Calculated properties

Li2CrS3 in C2/c / r2SCAN / energy above hull (E_hull): 116 meV/atom / atomization energy per atom: 3.71 eV atom⁻¹ / total DOS at the Fermi energy: 0.24 per eV per atom / unenhanced Sommerfeld coefficient γ: 3.36 mJ/(mol K²) / density: 2.84 g/cc
hexagonal MgPtGa in P-62m, #189 / r2SCAN / energy above hull (E_hull): 23 meV/atom / atomization energy per atom: 4.17 eV atom⁻¹ / total DOS at the Fermi energy: 0.29 per eV per atom / unenhanced Sommerfeld coefficient γ: 2.04 mJ/(mol K²) / density: 9.50 g/cc / ΔE_f with SOC: -0.737 eV atom⁻¹